Calculated properties

r2SCAN meta-GGA gives Mo6RuGa in Pm-3 a slope of ln(magnetic moment) vs. ln(volume) of 2.73 and an inverse volume compressibility of 259 GPa.